- Co4 Ga4 Ir2 Mn4 Ni1 Pd1 in I-42m: r²SCAN magnetic moment 1.19 μB/atom